Calculated properties

Compound  Space group  System  Functional  Result
Mg6Ga2N  Fm-3m  (111) surface, ending in Mg3Ga over N  r²SCAN  mean in-plane tensile surface stress 1.2 N/m
ZnGa4Al5  Pmmm  -  r²SCAN  principal EFG component V_zz at the Zn site -1.21 ×10²¹ V/m²; electric field gradient asymmetry η at the zinc nucleus 0.24; abs(C_Q) for Zn 3.56 MHz; highest NQR transition frequency for Zn 1.06 MHz
ZnGa2SeSTe2  P1  -2% equibiaxial strain in (100)  MACE-MPA-0+D3(BJ) (machine-learned potential)  mean atomic volume 25.6 Å^3/atom
tin sesquiselenide  R-3m  lattice parameters set to Sn2Te3 values  MS-B86bl  calculated band gap 0.00 eV